First-principles data

[DFT (PBEsol)] calcium metastannate (CaSnO3) (R-3) (remark: doubtful): reciprocal of the direction-averaged inverse hole effective mass = 2.149 m₀
[DFT (PBEsol)] caesium auride (CsAu) (Pm-3m): reciprocal of the direction-averaged inverse hole effective mass = 0.137 m₀, G_VRH = 8.23 GPa, Hill-averaged Young's modulus = 20.93 GPa, single-crystal elastic constant C11 = 22.36 GPa, single-crystal elastic constant C12 = 11.67 GPa
[DFT-LDA] B2 N1 P1 (P3m1), under biaxial strain of +1.5% in the (0001) plane: reciprocal of the direction-averaged inverse hole effective mass = 0.339 m₀
[WC] Na3As-type trisodium antimonide: reciprocal of the direction-averaged inverse hole effective mass = 0.189 m₀
[r2SCAN meta-GGA] B2 Ga1 N2 P1 (I-4m2), +3.6% biaxial (001) strain at constant perpendicular cell length: reciprocal of the direction-averaged inverse hole effective mass = 0.363 m₀, E_strain = 35.24 meV atom⁻¹, mean biaxial stress (tension positive) = 15.35 GPa
[DFT (PBE)] PbFCl-type BaFBr: reciprocal of the direction-averaged inverse hole effective mass = 1.193 m₀
[LAK] Cs2NaI3 (P-3m1): reciprocal of the direction-averaged inverse hole effective mass = 1.401 m₀
[DFT (PBE)] quartz (silicon(IV) oxide) (P3_221) (remark: doubtful): reciprocal of the direction-averaged inverse hole effective mass = 3.247 m₀
[PBE+D4] NaCl-type calcium monosulfide, -1% axial strain in the [001] direction: reciprocal of the direction-averaged inverse hole effective mass = 0.490 m₀, E_strain = 1.025 meV atom⁻¹, uniaxial tensile stress (negative in compression) = -1.394 GPa
[DFT (PBE)] Y3Sc3InN7 (R3m): reciprocal of the direction-averaged inverse hole effective mass = 0.649 m₀
[optB88-vdW] ordered Ga0.5Al0.5N (P3m1), under biaxial strain of -1.2% in the (0001) plane: reciprocal of the direction-averaged inverse hole effective mass = 0.579 m₀, E_strain = 3.854 meV atom⁻¹, mean biaxial stress (tension positive) = -5.328 GPa
[TASK] rocksalt caesium fluoride (Fm-3m), at 2 GPa: reciprocal of the direction-averaged inverse hole effective mass = 2.007 m₀
[DFT-LDA] hexagonal lanthanum sesquioxide (P-3m1), -3.6% axial strain in the [0001] direction: reciprocal of the direction-averaged inverse hole effective mass = 1.653 m₀
[PBE+D3(BJ)] Ga2 Ge1 O8 Zn3 (Cm) (remark: doubtful): reciprocal of the direction-averaged inverse hole effective mass = 1.210 m₀
[rSCAN] C2 Cs2 Pt1 (P-3m1) (remark: doubtful): reciprocal of the direction-averaged inverse hole effective mass = 0.367 m₀
[GLLB-SC] Cd2 Hg1 S2 Se1 (P3m1): reciprocal of the direction-averaged inverse hole effective mass = 0.197 m₀
[DFT (PBE)] Cl6 Pb2 Sr1 (I4/mmm): reciprocal of the direction-averaged inverse hole effective mass = 2.583 m₀
[DFT-LDA] NaCl-type strontium monosulfide, +2.4% axial strain in the [111] direction: reciprocal of the direction-averaged inverse hole effective mass = 0.495 m₀, E_strain = 3.302 meV atom⁻¹, uniaxial tensile stress (negative in compression) = 1.748 GPa
[DFT (PBEsol)] Ca2AuN (Fm-3m), at 7.5 GPa (remark: doubtful: the gap is so narrow that the bands may be inverted): reciprocal of the direction-averaged inverse hole effective mass = 0.219 m₀
[DFT (PBE)] ScGaAlN3 (P3m1), on the lattice of ScInAlN3: reciprocal of the direction-averaged inverse hole effective mass = 0.662 m₀
[DFT-LDA] lithium zirconium nitride (Li2ZrN2) (P-3m1), +1.6% biaxial (0001) strain at constant perpendicular cell length: reciprocal of the direction-averaged inverse hole effective mass = 0.491 m₀, E_strain = 6.308 meV atom⁻¹, mean biaxial stress (tension positive) = 6.885 GPa
[DFT-LDA] cubic potassium metatantalate, at 15 GPa (remark: doubtful): reciprocal of the direction-averaged inverse hole effective mass = 1.332 m₀
[WC] 3C-carborundum, +2.4% axial strain in the [110] direction: reciprocal of the direction-averaged inverse hole effective mass = 0.489 m₀; vs expt.: unstrained SiC (3C, F-43m): hole mass 0.45 m_e
[DFT (PBE)] wurtzite cadmium monosulfide, at 6 GPa: reciprocal of the direction-averaged inverse hole effective mass = 0.355 m₀; vs expt.: CdS (P63mc) at ambient pressure: hole mass 0.8 m_e (300 K)
[PW91] wurtzite AlN (P63mc), -1.5% biaxial strain in the (0001) plane: reciprocal of the direction-averaged inverse hole effective mass = 0.776 m₀
[DFT (PBE)] ordered K1.25Na0.75O (P-43m) (remark: doubtful): reciprocal of the direction-averaged inverse hole effective mass = 5.552 m₀
[r2SCAN meta-GGA] cubic perovskite potassium lead tribromide: reciprocal of the direction-averaged inverse hole effective mass = 0.172 m₀
[LAK] tetragonal magnesium difluoride, -1% axial strain in the [001] direction: reciprocal of the direction-averaged inverse hole effective mass = 2.868 m₀, E_strain = 0.741 meV atom⁻¹, uniaxial tensile stress (negative in compression) = -1.850 GPa
[PBE+D4] Ga1 K2 Na1 P2 (Ibam), +1.5% axial strain in the [010] direction (remark: doubtful): reciprocal of the direction-averaged inverse hole effective mass = 0.520 m₀
[DFT (PBEsol)] Na1 Se2 Y1 (R-3m): reciprocal of the direction-averaged inverse hole effective mass = 0.413 m₀, G_VRH = 26.63 GPa, Hill-averaged Young's modulus = 65.83 GPa, single-crystal elastic constant C11 = 92.10 GPa, single-crystal elastic constant C12 = 24.36 GPa
[DFT (PBE)] In1 N3 Sc2 (P-3m1): reciprocal of the direction-averaged inverse hole effective mass = 0.411 m₀
[mBJ+SOC] Pb4 S1 Se1 Te2 (Pmm2), under biaxial strain of +0.8% in the (010) plane: reciprocal of the direction-averaged inverse hole effective mass = 0.097 m₀